Computed values

hexagonal antiperovskite Cs$_{3}$AuO; PBE; total magnetic moment per formula unit: 0.00 μB
cubic Nb$_{12}$CdSb$_{3}$ [Fm-3]; revTPSS; total magnetic moment per formula unit: 0.00 μB